Computed values

Task: estimate the r2SCAN meta-GGA result for rhombohedral perovskite AlBiO3.
Answer: formation enthalpy -2.32 eV/atom

Q: What does r2SCAN meta-GGA give for B35 SnCo?
A: The formation enthalpy is 0.05 eV/atom.
Measurements on it find a formation enthalpy of -7 kcal/mol (298 K).

Q: What does optB88-vdW give for CH6N4O4 in P21/c?
A: The computed smallest valence-to-conduction band gap at the same k-point is 2.556 eV.

Q: What does HSE06 hybrid DFT give for CoNi3Cs2F12 in C2/m?
A: The computed band gap in one spin channel is 5.68 eV.

Task: estimate the r2SCAN meta-GGA result for Ni3Mn in Cmmm.
Answer: interband ε2 at 0.5 eV 30, interband ε2 at 0.75 eV 29, interband ε2 at 1 eV 30, interband ε2 at 1.25 eV 25, interband ε2 at 1.5 eV 23 and interband ε2 at 2 eV 18

Q: What does r2SCAN+rVV10 give for Cs2ThBr2Cl4 in C2/m?
A: The m*_DOS (electrons) is 18 m₀, the effective density of states in the conduction band at 300 K is 2e+21 per cm³, the energy separation between the two lowest conduction bands is 0.09 eV, the hole effective mass is 4.5 m₀, the effective hole mass for density of states calculations is 9.8 m₀ and the hole effective density of states (Nv) at 300 K is 7.7e+20 per cm³.

Q: What does r2SCAN+U give for lithium iron(III) oxide in P41212?
A: The formation enthalpy is -1.92 eV/atom.
In experiments on LiFeO2 (cubic, Fm-3m), the formation enthalpy is -769 kJ/mol (298 K).

Task: estimate the r2SCAN+rVV10 result for PdTlKBr6 in C2.
Answer: m*_DOS (electrons) 0.84 m₀, effective density of states in the conduction band at 300 K 1.9e+19 per cm³, energy separation between the two lowest conduction bands 0.38 eV, hole effective mass 6.3 m₀, effective hole mass for density of states calculations 10 m₀ and hole effective density of states (Nv) at 300 K 8.3e+20 per cm³

Q: What does r2SCAN meta-GGA give for RhTiLa in P4/nmm?
A: The nearest-neighbour Ti–Rh distance is 2.55 angstrom and the nearest-neighbour La–Rh distance is 2.92 angstrom.

Q: What does r2SCAN+rVV10 with HSE06 band edges give for the tetragonal Cu2ZnSiTe4(110)/cubic La2Hf2O7(110) interface?
A: The valence band offset ΔEv (positive if lower in the substrate) is 2.53 eV and the conduction band offset ΔEc (positive if lower in the substrate) is -2.49 eV.

Q: What does r2SCAN meta-GGA give for calcium sulfite in P21/m?
A: The nearest-neighbour S–O distance is 1.53 angstrom and the nearest-neighbour Ca–O distance is 2.46 angstrom.

Task: estimate the r2SCAN meta-GGA result for Fe3Nb2Ge in R-3m.
Answer: cell volume per atom 13.9 Å³/atom

Q: What does PET-MAD-S 1.6 (machine-learned potential) give for SnPb2SSe2 in P-3m1 (under biaxial strain of +2% in the (10-10) plane, other dimensions fixed)?
A: The lowest optical-branch frequency at the BZ center (negative for an imaginary mode) is -33.46 1/cm.

Task: estimate the PET-OMat-S (machine-learned potential) result for NiCoSi2 in P21 (+1.2% (010) biaxial strain).
Answer: E_strained − E_unstrained 2.809 meV/atom and half-trace of the in-plane stress tensor (compression negative) 3.426 GPa

Q: What does r2SCAN+rVV10 shifted to the HSE06 gap give for GaK2RbI4 in P2/m?
A: The n(0) is 1.90, the electronic dielectric constant is 3.60, the refractive index at 589 nm is 1.97, the Δn (long-wavelength limit) is 0.013, the optical anisotropy Δn (589 nm) is 0.018 and the Abbe no. is 17.

Q: What does r2SCAN+U+rVV10 give for MnPmCsBr6 in P312?
A: The cell volume per atom is 39.5 Å³/atom.